Simulation summary

compound, space group, system, theory, remark, result
MoAs2, "Fd-3m, no. 227", -, HSE06, without LO-TO splitting, maximum zone-center phonon frequency (no LO-TO splitting) 342 1/cm
CrTi2Te6, "P-3m1, no. 164", -, HSE06, -, calculated VBM–CBM gap 0.00 eV
C6H4AgN3O3, P-1, -, r²SCAN+rVV10, -, electron effective mass 3.40 m_0
BaCu4TiO(PO4)4, "P4212, no. 90", -, r2SCAN, -, calculated derivative of the smallest direct gap with respect to ln V -1.27 eV; logarithmic derivative of the magnetic moment with respect to volume -0.02; B 79.0 GPa
Ba3Bi2MgO9, "P-3m1, no. 164", -, r2SCAN, -, CIELAB lightness L* 46; CIE a* 1; b* (CIELAB color) 2; chroma C* 2
SrNi2As2, "P4/nmm, no. 129", -, r2SCAN, -, plasma frequency ωp 3.79 eV; rms electron group velocity at EF 3.77 ×10⁵ m/s; interconnect figure of merit ρλ 14.7 ×10⁻¹⁶ Ω m²; smallest intraband plasma frequency 2.43 eV; ħω_p (max) 4.31 eV; product of bulk resistivity and mean free path (ρ0λ) along the optimal axis 11.4 ×10⁻¹⁶ Ω m²
K3Na2GaBr6, "C2/m, no. 12", -, r²SCAN+rVV10, -, enthalpy of formation -1.65 eV/atom
BaMnNpO5, "C2/c, no. 15", -, r²SCAN+U, -, valence band effective density of states Nv at 300 K 7.4e+19 cm^-3; energy separation to the next valence band of the same spin 0.21 eV; energy separation between the spin-up and spin-down valence-band maxima 1.20 eV
Y2SbSe, "Pmmn, no. 59", -, r²SCAN+rVV10, -, occupied Se 4p band centre relative to EF -5.08 eV
NiPt5, "P4/mmm, no. 123", -, r2SCAN, -, electronic density of states N(EF) with SO coupling 1.14 per eV per atom; cohesion energy calculated with SO coupling 5.10 eV/atom
Rh3Pt3Au2Zn4, "I4/mmm, no. 139", -2.4% uniaxial strain along [001], r2SCAN, without LO-TO splitting, maximum zone-center phonon frequency (no LO-TO splitting) 240 1/cm
K2MgWO2(PO4)2, "P1, no. 1", -, r2SCAN, -, calculated minimum direct band gap with spin-orbit coupling 3.49 eV
In6AlSb7, "R3m, no. 160", -0.75% uniaxial strain along [1-100], BEEF-vdW, -, calculated VBM–CBM gap 0.00 eV
GeH/SiH heterobilayer, -, -, r²SCAN+rVV10 with HSE06 band edges, this method failed a lab check: barrier for holes, valence band discontinuity ΔEv (positive if higher in the bottom layer) -0.445 eV
InSnVCl6, "P312, no. 149", -, r²SCAN+U+rVV10, -, volume 29.1 Å³/atom
AgBiP2Se6, R-3, -, r²SCAN+rVV10, -, "occupation n_4d per Ag atom 9.9; silver 4d band centre (filled states only, valence band top at zero) -3.04 eV; occupation n_6s per Bi atom 2.0; bismuth 6s band centre (filled states only, valence band top at zero) -10.42 eV; occupation n_6p per Bi atom 2.3; occupation n_3p per P atom 3.0"
Sc4TiIn5, "P4/mmm, no. 123", -, HSE06, doubtful: it includes the strain energy of another functional's geometry, enthalpy of formation -0.48 eV/atom
GaCrCl2F, P4/mmm, -, r²SCAN+U, -, electric field gradient Vzz at Ga 0.39 ×10²¹ V/m²; asymmetry parameter η of the Ga EFG tensor 0.46; magnitude of the Ga quadrupole coupling constant 1.61 MHz; highest-frequency Ga NQR line 0.831 MHz; electric field gradient Vzz at Cr 6.09 ×10²¹ V/m²; asymmetry parameter η of the Cr EFG tensor 0.19
AgCu2TaS4, "I-42m, no. 121", -, r2SCAN, -, C11 94.6 GPa; C12 63.9 GPa; C13 66.3 GPa; C33 95.7 GPa; C44 20.0 GPa; C66 24.2 GPa
Zr3NiSi3, "C2/m, no. 12", -, r2SCAN, -, resistivity–mean free path product along the worst axis 28.0 ×10⁻¹⁶ Ω m²
AgMg2InS4, "I-42m, no. 121", hole carriers, HSE06 + spin-orbit coupling, -, absolute Seebeck coefficient S(T = 900 K) at doping level N = 1e+18 cm⁻³ 814 uV/K; absolute Seebeck coefficient S(T = 900 K) at doping level N = 1e+19 cm⁻³ 615 uV/K; absolute Seebeck coefficient S(T = 900 K) at doping level N = 1e+20 cm⁻³ 417 uV/K; absolute Seebeck coefficient S(T = 900 K) at doping level N = 1e+21 cm⁻³ 224 uV/K
Sc3PtSi3, Pnma, "(101) surface, ending in Pt over Si and Sc", r2SCAN, -, surface energy γ 1.46 J/m^2
NbVB4, "P6/mmm, no. 191", -, r2SCAN, -, bare Drude plasma energy 6.60 eV; lowest principal unscreened plasma frequency 6.49 eV; plasmonic FOM (−Re ε/Im ε) at 633 nm 0.84; solar absorptance at zero transmittance 31 %; T_vis of a 10 nm film 30 %; spectral width of the indefinite-permittivity range 0.00 eV
V(110) on ThO2(110) (fluorite structure), -, -, r²SCAN+rVV10 with HSE06 band edges, -, φBn 1.59 eV